Crystal, Symmetry, Theory, Result
ZnBe3Se4, I-42m, DFT-r2SCAN, volume of the conventional unit cell 295.7 Å³; number of atoms in the cell 16; volume per atom 18.48 Å³
Rb3TaO8, I-42m, DFT (LDA), cell volume V (24 atoms) 366.2 Å³
Li9Mg2ZnO3, P-3m1, DFT-PBEsol, cell volume (Z = 1) 195.1 Å³
La2YLuO6, P3m1, SevenNet-l3i5 (machine-learned potential), volume of the conventional unit cell (Z = 1) 150.2 Å³
B5Al3P5As3, P3m1, PET-OMAD-S (machine-learned potential), unit cell volume (16 atoms) 245.0 Å³
Mg13TeS12, C2/m, DFT-r2SCAN, unit cell volume (Z = 4) 1901 Å³
WGeO4, Pnna, CHGNet 0.3.0 (machine-learned potential), volume of the unit cell (Z = 4) 330.4 Å³; volume per atom 13.77 Å³
CaThF6, P-6m2, PBE0, unit cell volume (Z = 1) 104.4 Å³
cubic Laves phase cerium dialuminide, -, DFT-PBE, cell volume 504.2 Å³; number of atoms in the cell 24; volume per atom 21.01 Å³
Mg15GaTe16, C2/m, DFT-r2SCAN, conventional cell volume 4347 Å³; number of atoms in the cell 128
LiB4F13, P1, DFT-r2SCAN, unit-cell volume 210.6 Å³; number of formula units Z 1; volume per atom 11.70 Å³
Mg2CdZnSe4, Pmm2, DFT (LDA), volume of the unit cell (8 atoms) 202.3 Å³
Sr3TaNbO8, R3m, DFT-HSE06, volume of the unit cell (hexagonal axes) 618.5 Å³; number of formula units Z 3; volume per atom 15.86 Å³
Ca2PdAu3In2, P3m1, DFT-HSE06, cell volume 176.4 Å³; number of formula units Z 1; volume per atom 22.05 Å³
Ti4Be2C5, P-3m1, DFT-r2SCAN, cell volume 101.4 Å³; number of formula units Z 1; volume per atom 9.220 Å³
strontium carbide-II, -, DFT-HSE06, unit cell volume 231.1 Å³; number of formula units Z 4